Computed values

tetragonal Au<sub>4</sub>Ag<sub>2</sub>ZnCd (I4/mmm); PET-MAD-S 1.6 (machine-learned potential); lowest optical phonon frequency at Γ (imaginary shown as negative) 50.29 cm⁻¹
monoclinic Rb<sub>2</sub>PbS<sub>2</sub> (P2<sub>1</sub>/c); r²SCAN+rVV10; average electron effective mass 0.86 m0
a-Fe<sub>57</sub>Si<sub>11</sub>B<sub>32</sub> (at.%); r2SCAN meta-GGA (remark: a learned potential made the glass; this method failed its lab check); vibrational thermal conductivity at 300 K 0.81 W/m·K
hexagonal ZrMoS<sub>2</sub>Te<sub>2</sub> (P-6m2); rVV10; volume 24.4 Å^3/atom
HgSnSe2 (P4/mmm); GGA-PBEsol; ΔH<sub>f</sub> -0.29 eV/atom
interface of Si with Ge<sub>0.8125</sub>Si<sub>0.1875</sub> (substrate: Si<sub>0.75</sub>Ge<sub>0.25</sub>(001)); HSE06 + SOC; conduction band offset E<sub>c</sub>(second layer) − E<sub>c</sub>(first layer) 0.455 eV; valence band offset E<sub>v</sub>(first layer) − E<sub>v</sub>(second layer) -0.725 eV; theoretical band gap of the first layer 0.961 eV; theoretical band gap of the second layer 0.692 eV
orthorhombic Cu<sub>2</sub>SiS<sub>3</sub> (Cmc2<sub>1</sub>); Boltzmann equation in r²SCAN; fractional contribution of intermode tunnelling to κ<sub>ph</sub> at T = 300 K from the phonon Boltzmann equation in r2SCAN 1.90 %; highest-to-lowest directional ratio of lattice thermal conductivity κ<sub>l</sub> at 300 K obtained by solving the BTE with r2SCAN force constants 1.12; smallest principal value of the lattice thermal conductivity tensor at 300 K from the Boltzmann transport equation with r²SCAN 5.76 W/m·K; mean relative spectral width of the phonon modes at 300 K from Boltzmann transport theory at the r²SCAN level 2.98 %; orientationally averaged κ<sub>lat</sub> at 300 K from r2SCAN 6 W/m·K; vs experiment: thermal conductivity 2.3 W/(m K) (high-temperature allotrope, polycrystal, 298 K)
triclinic Na<sub>3</sub>MnTi<sub>2</sub>Se<sub>6</sub> (P-1); r2SCAN meta-GGA; Mn local moment 4.35 μ_B; Ti local moment 0.55 μ_B
Mg2AgF5 (Cmcm); HSE06 hybrid DFT; volume 12.7 Å^3/atom
monoclinic Co<sub>5</sub>MnO<sub>12</sub> (C2/m); r²SCAN+U+rVV10; elastic stiffness C44 11.5 GPa; elastic stiffness C55 13.0 GPa; elastic stiffness C66 127 GPa; elastic stiffness C15 -4.8 GPa; elastic stiffness C25 4.7 GPa; elastic stiffness C35 -0.1 GPa
La2BiAs (P63/mmc); r²SCAN+rVV10; ΔH<sub>f</sub> -1.48 eV/atom
tetragonal gallium(III) arsenide (P4<sub>2</sub>/mnm), temp. 600 K; r²SCAN+rVV10; phonon thermal conductivity 9.8 W/m·K; κ<sub>lat</sub> without phonon-isotope scattering 9.8 W/m·K; phonon thermal conductivity κ<sub>ph</sub> in grains of size 100 nm 5.9 W/m·K; lattice thermal diffusivity α<sub>L</sub> 5.7 mm²/s; isochoric heat capacity Cv 1.71 MJ/(m³ K); heat-capacity-weighted phonon–phonon linewidth in per cent of frequency 1.6
Aurivillius-phase SrBi2Ta2O9 (Cmc21), neutral Ta vacancy, Ta-rich; r2SCAN meta-GGA; ΔE<sub>f</sub> without atomic relaxation 20.06 eV
rhombohedral AgZnF<sub>3</sub> (R-3c); r2SCAN meta-GGA; silver electric field gradient (V<sub>zz</sub>) 4.91 ×10²¹ V/m²; asymmetry parameter of the electric field gradient at Ag 0.00; zinc electric field gradient (V<sub>zz</sub>) 0.69 ×10²¹ V/m²; asymmetry parameter of the electric field gradient at Zn 0.00; Zn quadrupolar coupling magnitude 2.03 MHz; highest Zn NQR frequency 0.608 MHz
tetragonal Ca<sub>3</sub>AgIn<sub>2</sub> (P4/mmm); r2SCAN meta-GGA; ΔH<sub>f</sub> -0.47 eV/atom
Y<sub>0.75</sub>La<sub>0.25</sub>VO<sub>4</sub> (I4<sub>1</sub>/amd), random solid solution; HSE06 hybrid DFT; theoretical band gap in the presence of spin-orbit coupling 4.50 eV; theoretical band gap bowing parameter 0.11 eV